First-principles data

Al6MgC3O4 (R3, No. 146) / r2SCAN+U, scaled to measurement / r²SCAN+U emission energy E_em of Mn²⁺: 2.45 eV
MgCsI3 (P63/mmc, No. 194), ion: Mn2+ / r2SCAN+U, scaled to measurement / r²SCAN+U emission energy E_em of Mn²⁺: 1.84 eV
ZnCaSrF6 (Cmc21, No. 36), ion: Mn2+, site: Ca / r2SCAN+U, scaled to measurement / r²SCAN+U emission energy E_em of Mn²⁺: 2.32 eV
rorisite (CaClF) (P4/nmm) / r2SCAN+U, scaled to measurement / r²SCAN+U emission energy E_em of Mn²⁺: 2.01 eV